{"compound": "radium indium selenide RaIn4Se7", "space_group": "Pc", "method": "r²SCAN", "unit-cell volume [Å³]": 754.3, "number of atoms in the cell": 24}
{"compound": "intermetallic MoPt3", "space_group": "Pmmm", "method": "HSE", "unit-cell volume (Z = 1) [Å³]": 59.94}
{"compound": "GaSiPN4", "space_group": "Cc", "method": "r²SCAN", "unit-cell volume [Å³]": 607.0, "number of atoms in the cell": 56}
{"compound": "Ag2B", "space_group": "P63/mmc", "method": "optPBE-vdW", "unit-cell volume [Å³]": 88.36, "number of formula units Z": 2}
{"compound": "AgPO3", "space_group": "Fd-3m", "method": "SevenNet-0+D3(BJ) (machine-learned potential)", "unit-cell volume (Z = 16) [Å³]": 807.0, "volume per atom [Å³]": 10.09}
{"compound": "TaSbV2O10", "space_group": "Pm", "method": "CHGNet 0.3.0 (machine-learned potential)", "unit-cell volume (Z = 1) [Å³]": 187.5, "volume per atom [Å³]": 13.39}
{"compound": "AlB2-type ScB2", "space_group": "P6/mmm", "method": "vdW-DF2", "unit-cell volume (3 atoms) [Å³]": 30.95, "volume per atom [Å³]": 10.32}
{"compound": "Rb3TeO3F3", "space_group": "R3", "method": "GGA-PBEsol", "unit-cell volume (hexagonal axes) [Å³]": 569.6, "number of atoms in the cell": 30, "volume per atom [Å³]": 18.99}
{"compound": "niccolite (NiAs)", "method": "GGA-PBE", "unit-cell volume (Z = 2) [Å³]": 58.50}
{"compound": "intermetallic Ir3Ni5", "space_group": "Cmm2", "method": "GGA-PBEsol", "unit-cell volume [Å³]": 190.5, "number of atoms in the cell": 16}
{"compound": "tungsten niobium oxide WNbO4", "space_group": "Cmmm", "method": "GGA-PBEsol", "unit-cell volume (Z = 2) [Å³]": 136.0}
{"compound": "anti-CdCl2-type Cs2O", "method": "GGA-PBE", "remark": "doubtful: it relaxed to a cell whose proportions differ from the given one's by over 8%", "unit-cell volume (hexagonal axes, Z = 3) [Å³]": 361.7}
{"compound": "Y2AuGe", "space_group": "Amm2", "method": "r2SCAN-L", "unit-cell volume [Å³]": 190.0, "number of formula units Z": 2, "volume per atom [Å³]": 23.75}
{"compound": "intermetallic TaZnGaMg", "space_group": "I-4m2", "method": "r²SCAN", "unit-cell volume (Z = 2) [Å³]": 130.4}
{"compound": "NaLiGe2Si2N6", "space_group": "Cm", "method": "GGA-PBE", "unit-cell volume (24 atoms) [Å³]": 271.6}
{"compound": "gadolinium sulfide Gd5S7", "space_group": "C2/m", "method": "r2SCAN+rVV10", "unit-cell volume (24 atoms) [Å³]": 560.2}